Simulation summary

We ran DFT-r2SCAN on Zn8Se7S (space group F-43m) and found that its fixed-lattice dE_VBM/dT at room temperature is 0.16 meV/K, its zero-point shift ΔE_VBM without lattice expansion is 38 meV and its VBM renormalization at room temperature without thermal expansion is 71 meV. We ran DFT-r2SCAN on Sr3(BO3)2 (space group R-3c) and found that its temperature coefficient of the conduction band edge at room temperature (fixed lattice) is -0.47 meV/K, its ZPR_c at fixed lattice constants is -219 meV and its phonon-induced CBM shift at room temperature in a fixed cell is -302 meV. We ran DFT-r2SCAN on ordered Mg0.5Cd0.5Te (space group Pmn2_1) and found that its fixed-lattice dE_VBM/dT at room temperature is 0.26 meV/K, its zero-point shift ΔE_VBM without lattice expansion is 34 meV and its VBM renormalization at room temperature without thermal expansion is 97 meV. We ran DFT-r2SCAN on InGaAs2 (space group I-42d) and found that its temperature coefficient of the conduction band edge at room temperature (fixed lattice) is -0.06 meV/K, its ZPR_c at fixed lattice constants is -8 meV and its phonon-induced CBM shift at room temperature in a fixed cell is -22 meV.